First-principles data

Crystal & Symmetry & Functional & Result \\
\hline
AlNi8Gd2Ge & Immm & PET-OMat-S (machine-learned potential) & volume of the unit cell 341.4 Å³; number of formula units Z 2 \\
Ca3GeO5 & P-43m & MACE-MPA-0 (machine-learned potential) & volume of the unit cell (9 atoms) 133.4 Å³ \\
KSb & P2_1/c & r²SCAN+rVV10 & volume of the unit cell 599.5 Å³; number of atoms in the cell 16; volume per atom 37.47 Å³ \\
WMoTe4 & Pmn21 & PBE+D3(BJ) & volume of the unit cell 294.1 Å³; number of atoms in the cell 12; volume per atom 24.51 Å³ \\
NaHf2RuBi2 & P4/mmm & r²SCAN & volume of the unit cell (Z = 1) 137.8 Å³ \\
MgLa2SnO6 & R-3 & SG4 & volume of the unit cell (hexagonal axes) 382.3 Å³; number of formula units Z 3 \\
In2HgTe2Se2 & P2 & r²SCAN+D3(BJ) & volume of the unit cell 225.1 Å³; number of atoms in the cell 7 \\
Al2GaN3 & Amm2 & GGA-PBEsol & volume of the unit cell (Z = 4) 245.5 Å³ \\
SnMgGd & I4/mmm & r²SCAN & volume of the unit cell 312.5 Å³; number of formula units Z 4; volume per atom 26.04 Å³ \\
PdSrGe3 & Fmm2 & HSE & volume of the unit cell 412.6 Å³; number of formula units Z 4 \\
Zn3MgSe3Te & R3m & LDA & volume of the unit cell (hexagonal axes) 581.4 Å³; number of formula units Z 3; volume per atom 24.22 Å³ \\
CaSrTe2 & Pnma & GGA-PBE & volume of the unit cell 568.0 Å³; number of formula units Z 4 \\